First-principles data

| formula | space group | functional | result |
|---|---|---|---|
| cubic zinc(II) sulfide | - | PET-MAD-S 1.6+D3(BJ) (machine-learned potential) | cell volume V 154.1 Å³; number of formula units Z 4 |
| Sm2ZnAl | P4/mmm | DFT (PBEsol) | conventional cell volume (Z = 1) 96.76 Å³ |
| theta-dinickel silicide | P63/mmc, No. 194 | DFT (PBEsol) | unit-cell volume 63.76 Å³; number of formula units Z 2 |
| orthorhombic Sr3Ni2O5 | Cmmm, No. 65 | r2SCAN meta-GGA | volume of the unit cell 272.0 Å³; number of atoms in the cell 20 |
| orthorhombic MgRh3In2 | Cmmm, No. 65 | r2SCAN meta-GGA | unit cell volume (Z = 4) 382.0 Å³ |
| monoclinic WCo2Pd2 | C2/m, No. 12 | r2SCAN meta-GGA | unit-cell volume 135.4 Å³; number of formula units Z 2 |
| InGaAl2O6 | Cm | DFT (PBE) | unit cell volume 223.3 Å³; number of formula units Z 2 |
| cubic SrCd3O4 | Pm-3m, No. 221 | optB86b-vdW | volume of the unit cell 113.9 Å³; number of atoms in the cell 8; volume per atom 14.23 Å³ |
| monoclinic LiSr2AlO4 | P21/m, No. 11 | DFT (PBE) | volume of the unit cell (16 atoms) 214.1 Å³ |
| fcc indium metal | - | DFT (PBE) | unit cell volume 108.7 Å³; number of atoms in the cell 4 |
| orthorhombic titanium orthosilicate | Cmmm, No. 65 | rigid-ion Morse (force field) | unit cell volume (Z = 2) 112.4 Å³ |
| monoclinic PbAu3O6 | C2/m, No. 12 | r2SCAN meta-GGA | conventional cell volume 294.8 Å³; number of formula units Z 2 |
| rhombohedral titanium sesquisulfide | R-3c, No. 167 | r2SCAN meta-GGA | conventional cell volume (hexagonal axes, Z = 6) 535.2 Å³; volume per atom 17.84 Å³ |
| rhombohedral Li4Er4Co7Ni3 | R-3m, No. 166 | DFT (PBE) | conventional cell volume (hexagonal axes) 771.1 Å³; number of formula units Z 3 |
| orthorhombic AgMg3Zn2 | Amm2, No. 38 | rVV10 | cell volume V 219.6 Å³; number of formula units Z 2 |
| orthorhombic CrHf15N8 | Imm2, No. 44 | r2SCAN meta-GGA | unit cell volume (Z = 2) 725.8 Å³ |
| rhombohedral Al4HfNbC5 | R3m, No. 160 | DFT (PBEsol) | conventional cell volume (hexagonal axes) 376.7 Å³; number of atoms in the cell 33 |
| ScSb3SeTe5 | Cm | PBE+D3(BJ) | unit cell volume 586.6 Å³; number of formula units Z 2 |
| orthorhombic CdBe2Se3 | Fdd2, No. 43 | r2SCAN+rVV10 | unit cell volume 1945 Å³; number of formula units Z 16 |
| Sn5SSe4 | I4/mmm | r2SCAN+rVV10 | cell volume (20 atoms) 524.4 Å³; volume per atom 26.22 Å³ |
| tetragonal NdPdSb2 | P4/nmm, No. 129 | r2SCAN meta-GGA | cell volume 199.3 Å³; number of formula units Z 2 |
| orthorhombic HfTi3Si4 | Pmm2, No. 25 | DFT (PBE) | volume of the conventional unit cell 124.8 Å³; number of atoms in the cell 8 |
| rhombohedral In2BiSe | R-3m, No. 166 | DFT (PBEsol) | volume of the unit cell (hexagonal axes) 325.1 Å³; number of atoms in the cell 12 |
| HfTi2N4 | Cmcm | r2SCAN meta-GGA | cell volume V 287.8 Å³; number of atoms in the cell 28; volume per atom 10.28 Å³ |
| monoclinic Sc2InAlGaN5 | Cm, No. 8 | DFT (PBE) | unit cell volume (20 atoms) 219.8 Å³ |
| MgCdSn2Sb4 | I-4 | HSE06 hybrid DFT | unit cell volume 556.1 Å³; number of formula units Z 2; volume per atom 34.76 Å³ |
| tetragonal CuIn3Sb2Te2 | P-4m2, No. 115 | HISS | volume of the conventional unit cell 258.4 Å³; number of atoms in the cell 8 |
| rhombohedral Sc3MgNi4 | R-3m, No. 166 | r2SCAN meta-GGA | unit cell volume (hexagonal axes, 24 atoms) 363.1 Å³; volume per atom 15.13 Å³ |
| orthorhombic In6Ga | Pbcm, No. 57 | r2SCAN meta-GGA | unit cell volume 711.2 Å³; number of atoms in the cell 28; volume per atom 25.40 Å³ |
| tetragonal U2Ir2Ga | P4/mbm, No. 127 | DFT (PBEsol) | conventional cell volume 191.2 Å³; number of atoms in the cell 10 |
| tetragonal Ge5HfN8 | I-4, No. 82 | PET-OMat-S (machine-learned potential) | unit cell volume (28 atoms) 346.0 Å³; volume per atom 12.36 Å³ |
| rhombohedral K4Fe3F12 | R-3m, No. 166 | r2SCAN+U | unit cell volume (hexagonal axes) 799.1 Å³; number of atoms in the cell 57; volume per atom 14.02 Å³ |